When GaAlAs2 (space group P-3m1) is calculated with GGA-PBEsol, the unit cell volume is 74.06 Å³ and the number of formula units Z is 1.
When cubic CoSe2 (space group Pa-3) is calculated with GGA-PBE, the conventional cell volume (12 atoms) is 200.3 Å³.
When KCo2Se2 (space group I4/mmm) is calculated with r²SCAN, the conventional cell volume (10 atoms) is 208.4 Å³.
When Cs2PbSn (space group C2/c) is calculated with r²SCAN, the unit cell volume (32 atoms) is 1609 Å³.
We ran r2SCAN+U on NaCo2MnO6 (space group Cm) and found that its unit cell volume (Z = 2) is 234.0 Å³.
When FeAl6Ge2 (space group P-62m) is calculated with GGA-PBEsol, the conventional cell volume is 141.5 Å³ and the number of formula units Z is 1.
We ran MACE-MPA-0 (machine-learned potential) on KP3O8 (space group C2/m) and found that its cell volume V (24 atoms) is 311.3 Å³.
We ran r²SCAN on Sn3SeTe2 (space group C2/c) and found that its volume of the conventional unit cell (Z = 4) is 736.0 Å³.
We ran r²SCAN on Bi3Pd3O11 (space group Pn-3) and found that its unit cell volume is 813.3 Å³ and its number of formula units Z is 4.
We ran rigid-ion Morse (force field) on MgO (space group P42/mnm) and found that its volume of the conventional unit cell (Z = 4) is 100.9 Å³.
When KNbO3 (space group Pm-3m) is calculated with MACE-MPA-0 (machine-learned potential), the cell volume V (5 atoms) is 66.77 Å³.
When Mg2SiO4 (space group Fd-3m) is calculated with r²SCAN, the cell volume (56 atoms) is 524.2 Å³.